Calculations on Eu(OH)Cl in P63mc with DFT-r2SCAN yield a me* of 0.44 m₀. With r²SCAN+rVV10 shifted to the HSE06 gap, we obtain for Cs4TeSe in P4/mmm a n(E ⊥ c) at 589 nm of 2.01 and a real part of the refractive index for E ∥ c at 589 nm of 2.02. Calculations on mobile electrons in GeO6Te2 in P2_1/c with r²SCAN + spin-orbit coupling yield a highest power factor normalised by the relaxation time at 300 K of 19 ×10¹⁰ W/(m K² s), a highest power factor normalised by the relaxation time at 600 K of 28 ×10¹⁰ W/(m K² s) and a highest power factor normalised by the relaxation time at 900 K of 33 ×10¹⁰ W/(m K² s). Calculations on a (1 1 2) slab of InPS4 in I-4 (S termination above InP, from the bulk band edges) with DFT-r2SCAN yield a conduction band minimum below the vacuum level of 3.59 eV. With r²SCAN with HSE06's shift, we obtain for amorphous Si38Al27Mg25Zr10 oxide (remark: a learned potential made the glass) a theoretical E_Tauc of 5.816 eV and an index of refraction at 633 nm of 1.658. Measurements on TbFeO3 (Pnma) find an ordered moment of 4.8 μB (for Fe, 1.5 K, neutron diffraction). With r²SCANh, we obtain for TbFeO3 in Pnma (remark: 4f moments left out) a Fe spin magnetic moment ms of 3.93 μ_B. With DFT-r2SCAN, we obtain for Ag2BaO2 in I4_1/amd an average on-site force constant of Ag of 139 N/m, an average on-site force constant of Ba of 77 N/m and an average on-site force constant of O of 128 N/m. With DFT-r2SCAN, we obtain for Hg3Na2S4 in Pbca a heat of formation of -0.62 eV/atom.